Simulation summary

Compound	Space group	System	Functional	Highest power factor over relaxation time (300 K) [×10¹⁰ W/(m K² s)]	Highest power factor over relaxation time (600 K) [×10¹⁰ W/(m K² s)]	Highest power factor over relaxation time (900 K) [×10¹⁰ W/(m K² s)]
SrMg2WN4	Pmn21	holes	HSE06 + SOC	22	41	45